Computed values

[RPBE] Ga2BC2 in I4/mmm: conventional cell volume (Z = 2) = 116.2 Å³, volume per atom = 11.62 Å³
[MS1] Na2Pd3O4 in Immm (remark: doubtful: the cell isn't fully relaxed): conventional cell volume = 222.0 Å³, number of atoms in the cell = 18
[r2SCAN+D3(BJ)-ATM] Ba4InGa5Si2 in Imm2: conventional cell volume (24 atoms) = 682.7 Å³
[r2SCAN meta-GGA] YMnIrGe2 in I-4m2: conventional cell volume (Z = 2) = 174.9 Å³
[r2SCAN meta-GGA] YCuC2 in Amm2: conventional cell volume (Z = 2) = 100.3 Å³
[DFT-LDA] NiFe2 in Fm-3m: conventional cell volume = 150.4 Å³, number of atoms in the cell = 12
[r2SCAN meta-GGA] Dy2O3 in P-3m1: conventional cell volume (5 atoms) = 67.40 Å³
[DFT (PBE)] GeSnSeTe in P4/mmm: conventional cell volume = 110.3 Å³, number of formula units Z = 1
[r2SCAN meta-GGA] Ca4Bi2O7 in P2: conventional cell volume (13 atoms) = 210.5 Å³
[r2SCAN meta-GGA] Be2SiS2Br4 in Fdd2: conventional cell volume = 1720 Å³, number of atoms in the cell = 72
[r2SCAN meta-GGA] CaAu2 in Imma: conventional cell volume = 268.7 Å³, number of formula units Z = 4
[DFT (PBEsol)] SnSiO4 in Cmmm: conventional cell volume = 119.1 Å³, number of atoms in the cell = 12
[DFT (PBE)] BaSrHf2O6 in Fm-3m: conventional cell volume (40 atoms) = 580.4 Å³
[r2SCAN meta-GGA] NaPF6 in P42/mcm: conventional cell volume = 185.0 Å³, number of atoms in the cell = 16, volume per atom = 11.56 Å³
[BEEF-vdW] V2GeC in P63/mmc: conventional cell volume = 95.68 Å³, number of formula units Z = 2
[r2SCAN meta-GGA] Ti2AlSn in I-4m2: conventional cell volume = 141.3 Å³, number of atoms in the cell = 8
[MACE-MPA-0+D3(BJ) (machine-learned potential)] MgTaNbO6 in P42nm: conventional cell volume (Z = 2) = 209.3 Å³
[r2SCAN meta-GGA] NdPt3B in P4mm: conventional cell volume = 82.00 Å³, number of formula units Z = 1
[r2SCAN+U+rVV10] CrF5 in P212121: conventional cell volume (24 atoms) = 324.5 Å³
[r2SCAN+rVV10] Hg2GeF6 in C2/m: conventional cell volume (18 atoms) = 270.5 Å³
[DFT (PBEsol)] Pb2HfZrO6 in P4/mmm: conventional cell volume = 140.4 Å³, number of formula units Z = 1
[SevenNet-l3i5+D3(BJ) (machine-learned potential)] 4H-SiC in P63mc: conventional cell volume (8 atoms) = 82.15 Å³
[PET-OMAD-S (machine-learned potential)] La3Ta2N3O4 in I-4m2: conventional cell volume (Z = 2) = 337.0 Å³
[HISS] Mo3SiGe5 in C2: conventional cell volume (Z = 2) = 257.6 Å³
[rVV10] C9H9ClN2O2 in P-1: conventional cell volume (Z = 2) = 442.9 Å³
[DFT (PBEsol)] HgZn3S4 in Cm: conventional cell volume = 330.0 Å³, number of formula units Z = 2
[DFT (PBEsol)] SnZnPF in P4/mmm: conventional cell volume = 72.50 Å³, number of formula units Z = 1
[r2SCAN meta-GGA] MgGaSnS4 in Imma: conventional cell volume = 592.8 Å³, number of formula units Z = 4, volume per atom = 21.17 Å³
[r2SCAN meta-GGA] FeCuZn in I4mm: conventional cell volume (6 atoms) = 73.74 Å³, volume per atom = 12.29 Å³
[r2SCAN meta-GGA] CdGaSbS in R3m: conventional cell volume (hexagonal axes, Z = 3) = 325.9 Å³, volume per atom = 27.16 Å³
[HSE06 hybrid DFT] MgSnNi2 in Fm-3m: conventional cell volume (16 atoms) = 228.1 Å³
[PET-MAD-S 1.6 (machine-learned potential)] Ta5Mo4 in I4/mmm: conventional cell volume (18 atoms) = 306.1 Å³, volume per atom = 17.01 Å³